Computed values

According to r²SCAN+U, sodium cuprate(III) (NaCuO2) (Cmcm) (temperature: 300) has a κph ∥ c (300 K, BTE, r2SCAN with Hubbard U) of 6.65 W/m-K.